According to r2SCAN+U+rVV10, CsTlCoCl4 (P21/m) has a barycentre of the filled part of the Co 3d band referenced to the valence band edge E_v of -3.03 eV, a n(Cl 3p) per atom summed over filled states of 5.6 and a barycentre of the filled part of the Cl 3p band referenced to the valence band edge E_v of -1.99 eV.
According to a dielectric-dependent hybrid + spin-orbit coupling, SrTiO3/KTaO3 on CaHfO3(001) (remark: this method failed a lab check: barrier for electrons) has a conduction band offset of KTaO3 with respect to SrTiO3 of 0.003 eV.
According to DFT-r2SCAN, SrAuSi (P213) has an electronic density of states N(E_F) with SO coupling of 0.21 per eV per atom.
According to PET-MAD-S 1.6 (machine-learned potential), Zr3NbPd8 (C2/m) has a frequency of the lowest Γ-point optical mode (negative values denote imaginary frequencies) of -42.54 cm⁻¹.
According to DFT-r2SCAN, CaYRu4 (F-43m) has a n(Y 4d) per atom summed over filled states of 2.1, a normalized first moment of the occupied Y 4d projected density of states about E_F of -2.08 eV, a n(Ru 4d) per atom summed over filled states of 7.3 and a normalized first moment of the occupied Ru 4d projected density of states about E_F of -2.40 eV.
According to DFT-r2SCAN, Hf2Co3Ni (R-3m) has an electric field gradient V_zz at Hf of -2.85 ×10²¹ V/m², a η of the EFG at Hf of 0.00, a magnitude of the Hf quadrupole coupling constant of 233 MHz, a Hf NQR frequency ν_NQR (highest line) of 49.9 MHz, an electric field gradient V_zz at Co of 2.44 ×10²¹ V/m² and a η of the EFG at Co of 0.43.
At the r2SCAN+rVV10 level, the 237Np Mössbauer spectrum of Rb3Y3NpTe8 (R-3m) shows an isomer shift (IS) at the Np site relative to NpAl2 of 4 mm/s.
According to HISS, the Zr4TaN4 (0 0 1) surface (I4/m) (6.9 Å thin film) has a DOS near E_F (about ±0.2 eV) of 0.367 states/eV per atom.
At the DFT-r2SCAN level, Sc4ZnGaO (Cmcm) shows a hyperbolic bandwidth of 0.00 eV and a mean interband ε″ (800–2500 nm) of 34.
At the DFT-r2SCAN level, Nb3Ru4Ga (R-3m) shows an E_form of -0.39 eV per atom.
According to DFT-r2SCAN, Mg5Ir (C2/m) has a ρλ product along the least favorable axis of 22.3 ×10⁻¹⁶ Ω m².
At the r2SCAN+rVV10 level, CdAsCl (P21/m) shows an average net Bader charge per Cd atom of 0.84 e, an average net Bader charge per As atom of -0.22 e and an average net Bader charge per Cl atom of -0.62 e.
At the DFT-r2SCAN level, the AgCu2PS4 (1 2 0) surface (Pmn21) (outermost layer CuS, subsurface Ag, S and 2 S) shows a shift of the outer Cu atoms toward the vacuum, relative to the slab midplane of -0.60 Å and a shift of the outer S atoms toward the vacuum, relative to the slab midplane of 0.06 Å.
At the DFT-r2SCAN level, Ti2Pt2Zn (P4/mbm) shows a n(Ti 3d) per atom summed over filled states of 2.9, a normalized first moment of the occupied Ti 3d projected density of states about E_F of -2.40 eV, a n(Pt 5d) per atom summed over filled states of 8.9, a normalized first moment of the occupied Pt 5d projected density of states about E_F of -4.30 eV, a n(Zn 3d) per atom summed over filled states of 10 and a normalized first moment of the occupied Zn 3d projected density of states about E_F of -7.23 eV.
At the DFT-r2SCAN level, ZrTaW (Imma) shows a shear modulus of 59.9 GPa, an elastic modulus (E) of 163 GPa, a Poisson ratio of 0.36, a D_calc of 13.1 g/cm³, a bulk modulus (K) of 188 GPa and an A_U of 0.15.
According to DFT-r2SCAN, CaSc2Se3 (Immm) has a light transmittance τ_v of a 10 nm layer of 86 %, a hyperbolic bandwidth of 0.00 eV and a mean interband ε″ (800–2500 nm) of 7.1.
According to r2SCAN+rVV10, La3SbAs2 (Immm) has a La 5d contribution to N(E_F) in states per eV per La atom of 0.042, a La 4f contribution to N(E_F) in states per eV per La atom of 0.011, a Sb 5s contribution to N(E_F) in states per eV per Sb atom of 0.00, a Sb 5p contribution to N(E_F) in states per eV per Sb atom of 0.061, an As 4s contribution to N(E_F) in states per eV per As atom of 0.00 and an As 4p contribution to N(E_F) in states per eV per As atom of 0.032.
At the DFT-r2SCAN level, Sc2RhGe (P21/m) shows an electric field gradient V_zz at Rh of 9.70 ×10²¹ V/m², a η of the EFG at Rh of 0.57, an electric field gradient V_zz at Ge of 12.2 ×10²¹ V/m², a η of the EFG at Ge of 0.16, a magnitude of the Ge quadrupole coupling constant of 58.0 MHz and a Ge NQR frequency ν_NQR (highest line) of 9.65 MHz.
According to HSE06 with spin-orbit coupling, Ca3Hf2O7 (Cmc21) has a HSE06 VBM valley splitting of 3 meV and a HSE06 lowest direct band gap minus fundamental band gap, both including spin–orbit coupling of 0.06 eV.
According to DFT-r2SCAN, Nb2PdS5 (C2/m) has a CIE L* of 64, an a* (CIELAB colour) of -1, a b* of -3 and a CIELAB chroma C* of 3.
According to DFT-r2SCAN, a neutral Cu vacancy (V_Cu) in Cu2Ge (P-62m) (3g position, fractional coordinates 0.7, 0, 0.5, Cu-rich chemical potential) has a defect formation energy of -0.08 eV.
At the DFT-r2SCAN level, Sc4MgPdAl2 (R-3m) shows an abs. cross section per particle volume (small sphere in water, 400–700 nm) of 20 μm²/μm³ and an abs. cross section per particle volume (small sphere in water, 700–1350 nm) of 5.5 μm²/μm³.
At the r2SCAN+rVV10 level, BSeF (P3m1) (evaluated at temperature T = 300 K) shows a κ_L (isotopically pure) of 17 W m-1 K-1, a lattice thermal diffusivity of 8.4 mm²/s and an isochoric heat capacity per unit volume of 1.94 MJ/(m³ K).
According to r2SCAN+rVV10, C7H10AgClN2O4 (P-1) has an energy above the convex hull of 535 meV per atom, an energy of cohesion of 4.24 eV per atom and a D_calc of 2.30 g/cm³.